Formula & Space group & measured & Method & Δn & Refractive index \\
\hline
Rb3PO4 & Pnma & - & r2SCAN, of the electrons alone, at long wavelengths & 0.005 & 1.556 \\
ferroelectric LiNbO3 & - & size of the birefringence 0.09 (single crystal, at 589 nm), refractive index 2.29 (at 633 nm, zero field) & r2SCAN, of the electrons alone, at long wavelengths & 0.060 & 2.213 \\
CrP2O7 & P21 & - & HSE06, on the structure from r2SCAN, of the electrons alone, at long wavelengths & 0.249 & 1.901 \\
SrS2O6 & R-3 & - & r2SCAN, of the electrons alone, at long wavelengths & 0.099 & 1.664 \\